{"formula": "Cd₂HgSeTe₂", "sg": "#36", "xc": "PET-OMat-S (machine-learned potential)", "volume per atom [Å³/atom]": 34}
{"formula": "Rb₂TiCl₄Br₂", "sg": "#139", "xc": "PBEsol", "volume per atom [Å³/atom]": 29}
{"formula": "Mg₃Ag₂", "sg": "#139", "xc": "r²SCAN", "volume per atom [Å³/atom]": 19}
{"formula": "SrZrAu2Zn2", "sg": "P-3m1", "xc": "GAM", "volume per atom [Å³/atom]": 23}
{"formula": "Li₂TaSbO₆", "sg": "#146", "xc": "r²SCAN", "volume per atom [Å³/atom]": 10}
{"formula": "MgYAlSi₂", "sg": "#156", "xc": "PET-OMat-S (machine-learned potential)", "volume per atom [Å³/atom]": 21}
{"formula": "Fe₄IrCd₅", "sg": "#123", "xc": "SevenNet-l3i5 (machine-learned potential)", "volume per atom [Å³/atom]": 16}
{"formula": "ScGe₂BiTe₅", "sg": "#156", "xc": "r2SCAN+rVV10", "volume per atom [Å³/atom]": 30}
{"formula": "La4AgAuN", "sg": "Cmcm", "xc": "r²SCAN", "volume per atom [Å³/atom]": 28}
{"formula": "Ge0.5In0.5Te", "sg": "Fm-3m", "case": "random alloy", "xc": "r2SCAN+rVV10", "volume per atom [Å³/atom]": 28}
{"formula": "Ti₃Ta₃Pt₂", "sg": "#155", "xc": "r²SCAN", "volume per atom [Å³/atom]": 16}
{"formula": "K₂LiScP₂", "sg": "#72", "xc": "r2SCAN+rVV10", "volume per atom [Å³/atom]": 25}
{"formula": "ilmenite TiSnO₃", "xc": "r²SCAN", "volume per atom [Å³/atom]": 16}
{"formula": "Sc₂CoNiIn₄", "sg": "#38", "xc": "r²SCAN", "volume per atom [Å³/atom]": 19}
{"formula": "YSc₂GaN₄", "sg": "#160", "xc": "r²SCAN", "volume per atom [Å³/atom]": 12}
{"formula": "Ni₉ZnSb₂", "sg": "#123", "xc": "r²SCAN", "volume per atom [Å³/atom]": 12}
{"formula": "AcNbO4", "sg": "Cmc21", "xc": "r2SCAN+rVV10", "volume per atom [Å³/atom]": 14}
{"formula": "PdGeIrO₆", "sg": "#163", "xc": "r²SCAN", "volume per atom [Å³/atom]": 10}
{"formula": "Be₁₆Ge₁₅SbAs₃₂", "sg": "#81", "xc": "r2SCANh", "volume per atom [Å³/atom]": 20}
{"formula": "Zn₃In₂O₆", "sg": "#1", "xc": "r²SCAN", "volume per atom [Å³/atom]": 13}
{"formula": "Rb₂AgCl₃F", "sg": "#71", "xc": "r2SCAN+rVV10", "volume per atom [Å³/atom]": 26}
{"formula": "CaTiPt₂Ga₂", "sg": "#164", "xc": "r²SCAN", "volume per atom [Å³/atom]": 18}
{"formula": "La2CuFeO6", "sg": "R-3", "xc": "r2SCAN+U", "volume per atom [Å³/atom]": 12}
{"formula": "NiAs-type ScTe", "xc": "PBEsol", "volume per atom [Å³/atom]": 25}